According to DFT-PBEsol, VHf₂ (P3̄m1) has a volume of the conventional unit cell (Z = 2) of 115.4 Å³ and a volume per atom of 19.23 Å³.

At the DFT-r2SCAN level, Nb₂Sc₄N₃S₃ (C2/c) shows a volume of the conventional unit cell (48 atoms) of 668.6 Å³ and a volume per atom of 13.93 Å³.

According to PET-OMat-S+D3(BJ) (machine-learned potential), AsOF (Pna21) (remark: doubtful: it relaxed to a cell whose proportions differ from the given one's by over 8%) has a volume of the conventional unit cell (Z = 4) of 204.8 Å³.

According to HSE12, NbCoNiSi2 (I-4m2) (remark: doubtful) has a volume of the conventional unit cell (10 atoms) of 128.6 Å³ and a volume per atom of 12.86 Å³.

At the DFT-r2SCAN level, In₃Zn (P4/mmm) shows a volume of the conventional unit cell (Z = 1) of 93.12 Å³.

According to DFT-PBEsol, NaLiSe2 (P-6m2) has a volume of the conventional unit cell (16 atoms) of 350.9 Å³.

According to DFT-r2SCAN, CuAlF6 (R-3) has a volume of the conventional unit cell (hexagonal axes) of 255.1 Å³ and a number of atoms in the cell of 24.

According to HISS, Ni₂PtTiGe₂ (P4mm) has a volume of the conventional unit cell of 81.30 Å³ and a number of formula units Z of 1.

According to DFT-PBE, cubic Sn₂K₂O₃ has a volume of the conventional unit cell (28 atoms) of 617.7 Å³.

According to DFT-r2SCAN, Ti₂ZrHfAs₂ (I4mm) has a volume of the conventional unit cell of 209.6 Å³ and a number of atoms in the cell of 12.

According to DFT-r2SCAN, Mo₄TaNb₂ (R3m) has a volume of the conventional unit cell (hexagonal axes, 21 atoms) of 346.9 Å³.

At the DFT-r2SCAN level, Mo₃KTe₃ (P6₃/m) shows a volume of the conventional unit cell of 383.3 Å³ and a number of atoms in the cell of 14.

According to DFT (LDA), Cd2SSe (R-3m) has a volume of the conventional unit cell (hexagonal axes, 12 atoms) of 245.1 Å³.

According to PBE+U, PbEu₅Ge₅ (P6̄m2) has a volume of the conventional unit cell of 306.7 Å³, a number of formula units Z of 1 and a volume per atom of 27.88 Å³.

According to PBE+D3(BJ), NbScP₂Br₂ (Pm) has a volume of the conventional unit cell (6 atoms) of 136.2 Å³.

At the PET-OMAD-S (machine-learned potential) level, Hg2TeSe (P3m1) shows a volume of the conventional unit cell of 126.9 Å³ and a number of formula units Z of 1.

At the PET-OMAD-S (machine-learned potential) level, NbCsO₃ (R3m) shows a volume of the conventional unit cell (hexagonal axes) of 220.4 Å³ and a number of formula units Z of 3.

At the DFT-r2SCAN level, Cs₂AsP₂ (C2/m) shows a volume of the conventional unit cell (Z = 4) of 757.0 Å³.

According to DFT-r2SCAN, Sn₄In₂Ba (Cmmm) has a volume of the conventional unit cell of 431.5 Å³ and a number of formula units Z of 2.

According to r²SCAN+rVV10, Cd₂GeS₄ (Fd3̄m) has a volume of the conventional unit cell (Z = 8) of 1189 Å³.

According to BEEF-vdW, K2Ca(CO3)2 (R-3m) has a volume of the conventional unit cell (hexagonal axes) of 484.1 Å³ and a number of atoms in the cell of 33.

At the r²SCAN+rVV10 level, CuPb₂O₂IBr (Cm) shows a volume of the conventional unit cell (14 atoms) of 309.3 Å³.

At the rev-vdW-DF2 level, Pd2HfGa (Fm-3m) shows a volume of the conventional unit cell (16 atoms) of 260.3 Å³.

At the MACE-MPA-0 (machine-learned potential) level, CuV₇ (Im3̄m) shows a volume of the conventional unit cell of 209.1 Å³ and a number of atoms in the cell of 16.

According to MACE-MPA-0 (machine-learned potential), Zr₁₂O₃N (P312) has a volume of the conventional unit cell of 291.3 Å³ and a number of atoms in the cell of 16.

According to PET-OMAD-S (machine-learned potential), monoclinic RuP₄ has a volume of the conventional unit cell (Z = 2) of 151.7 Å³.

According to r²SCAN+rVV10, Pt₃MoSb₁₂ (R3̄) has a volume of the conventional unit cell (hexagonal axes, 48 atoms) of 1254 Å³.

According to DFT-r2SCAN, Au₄Ag₄Se₃S (Cm) has a volume of the conventional unit cell of 587.5 Å³ and a number of atoms in the cell of 24.

At the DFT (LDA) level, Cu₃IrMg₄ (P4/mmm) shows a volume of the conventional unit cell of 113.8 Å³ and a number of formula units Z of 1.

According to SevenNet-l3i5 (machine-learned potential), TaSbS₅ (I4mm) has a volume of the conventional unit cell (Z = 2) of 528.7 Å³.

According to r²SCAN+rVV10, Cu3HgS8 (R-3) has a volume of the conventional unit cell (hexagonal axes, 36 atoms) of 618.5 Å³ and a volume per atom of 17.18 Å³.

According to DFT-r2SCAN, Zr5Ru3 (P4/mmm) has a volume of the conventional unit cell of 148.8 Å³ and a number of formula units Z of 1.